Ba2FeInO6 in Fm-3m
functional: r²SCAN+U
average QTAIM atomic volume of Ba: 21.0 Å3
average QTAIM atomic volume of Fe: 6.5 Å3
average QTAIM atomic volume of In: 10.9 Å3
average QTAIM atomic volume of O: 12.3 Å3

MnP-type RhGe
functional: r²SCAN
average QTAIM atomic volume of Rh: 16.5 Å3
average QTAIM atomic volume of Ge: 13.7 Å3